Calculated properties

[r²SCAN] Zr10GeBi6 (No. 162): real part of the dielectric function at 633 nm = 1.8, imaginary part of the dielectric function at 633 nm = 19
[r²SCAN] MnPt5 (C2/m): EFG V_zz (Mn) = 2.63 ×10²¹ V/m², (V_xx − V_yy)/V_zz at the Mn site = 0.88, Mn quadrupolar coupling constant C_Q (absolute value) = 21.0 MHz, highest zero-field quadrupole resonance frequency of the Mn nuclei = 5.67 MHz
[r2SCAN+rVV10] C18H10ClN3O3 (No. 2): occupation n_2p per N atom = 3.5, N 2p-band center vs. VBM (occupied states) = -4.60 eV, occupation n_3p per Cl atom = 5.1, Cl 3p-band center vs. VBM (occupied states) = -3.44 eV
[r2SCAN+D3(BJ)] GaHgBr4 (No. 2), at 4.5 GPa: softest optical mode frequency at q = 0 (negative if unstable) = 25.96 cm^-1
[GGA-PBEsol] InGaNAs (R3m): formation energy from the elements = 0.0 eV/atom
[r2SCAN+rVV10 with HSE06 band edges] Al4Sb3As (No. 215), Al vacancy: unpaired-spin count for q = +1 = 0.00, unpaired-spin count for q = 0 = 1, unpaired-spin count for q = -1 = 2, unpaired-spin count for q = -2 = 1, unpaired-spin count for q = -3 = 0.00
[r²SCAN] TiN, Mo at infinite dilution (remark: it replaces Ti; with a chemical potential of -2.86 eV for the replaced atom): solution enthalpy referenced to the pure solute element = 0.36 eV
[r²SCAN] MgTi2O2(PO4)2 (P21/c), (10-1) surface, ending in O over O, O, half a plane of P, O, O and Ti, from the bulk band edges: surface ionisation energy = 9.6 eV
[OFR2] La2SbO2 (I4/mmm): V/N = 22 Å³/atom
[PET-MAD-S 1.6+D3(BJ) (machine-learned potential)] Ca4S3Se (No. 221): formation energy from the elements = -2.5 eV/atom
[r²SCAN] Ni9MnSc2 (No. 123): real part of the dielectric function at 633 nm = 3.3, imaginary part of the dielectric function at 633 nm = 31
[HSE] HfCaO3 (No. 99): calculated band-gap energy = 5.2 eV